DFT results

1. KPrF4 (Pnma, No. 62): r2SCAN conventional cell volume 368.9 Å³, number of formula units Z 4
2. Rb2TlAgBr6 (P21/c): r2SCAN+rVV10 volume of the unit cell (20 atoms) 644.2 Å³, volume per atom 32.21 Å³
3. CaAgAu4In2 (R-3m, No. 166): r2SCAN unit cell volume (hexagonal axes) 493.4 Å³, number of atoms in the cell 24
4. Sr2Ir2O5 (P4/mmm, No. 123): PBEsol unit cell volume (Z = 1) 121.0 Å³, volume per atom 13.45 Å³
5. trimanganese silicide (Pm-3n, No. 223): PET-OMat-S (machine-learned potential) cell volume V (8 atoms) 87.84 Å³
6. Ti3Ga4 (Immm, No. 71): SG4 cell volume (Z = 2) 216.6 Å³
7. lithium hexafluoroplumbate (P-31m, No. 162): PET-MAD-S 1.6 (machine-learned potential) cell volume 101.7 Å³, number of formula units Z 1, volume per atom 11.30 Å³
8. Be18ScHf17NbTe18 (Pmm2, No. 25): r2SCAN volume of the conventional unit cell (Z = 1) 1153 Å³, volume per atom 20.96 Å³
9. Sc3Ru2NiSn3 (P-62m): PBEsol unit cell volume (Z = 1) 159.6 Å³
10. La3NiGeS7 (P1, No. 1): r2SCAN unit cell volume 549.8 Å³, number of atoms in the cell 24, volume per atom 22.91 Å³
11. W2Ru5Pt (Amm2, No. 38): r2SCAN+rVV10 unit-cell volume (16 atoms) 225.3 Å³
12. Co10NiCu (P3m1, No. 156): EAM (force field) cell volume V 134.0 Å³, number of atoms in the cell 12, volume per atom 11.17 Å³
13. SnSi3 (P21/m, No. 11): CHGNet 0.3.0 (machine-learned potential) unit-cell volume 189.2 Å³, number of formula units Z 2
14. NaHf4Cu2Si4P2Se2Cl (I4/mmm): r2SCAN+rVV10 unit-cell volume 555.8 Å³, number of atoms in the cell 32
15. Fe3PtPd2 (Pmmm): EAM (force field) volume of the unit cell (6 atoms) 78.86 Å³
16. Ga3B3As4Sb2 (P3m1, No. 156): PBEsol unit-cell volume 236.6 Å³, number of atoms in the cell 12
17. KGa6 (Pm-3m): vdW-DF2 conventional cell volume 253.6 Å³, number of formula units Z 1, volume per atom 36.23 Å³
18. Nb3W (R-3m, No. 166): PET-MAD-S 1.6 (machine-learned potential) cell volume (hexagonal axes, Z = 3) 210.0 Å³, volume per atom 17.50 Å³
19. LaBiOSe2 (P4/nmm, No. 129): optB86b-vdW cell volume V 250.1 Å³, number of formula units Z 2
20. titanium phosphide (Fm-3m, No. 225): r2SCAN conventional cell volume 123.8 Å³, number of atoms in the cell 8
21. Sr2AgScO4 (P4/mmm): r2SCAN conventional cell volume 134.6 Å³, number of atoms in the cell 8
22. SrMg2Al2 (I4/mmm): HISS volume of the conventional unit cell 253.9 Å³, number of atoms in the cell 10
23. Ga2AlAs3 (Cm, No. 8): PET-OMat-S (machine-learned potential) conventional cell volume (24 atoms) 569.3 Å³, volume per atom 23.72 Å³
24. TbCu3FeTi3O12 (R-3): r2SCAN+U volume of the conventional unit cell (hexagonal axes) 610.2 Å³, number of atoms in the cell 60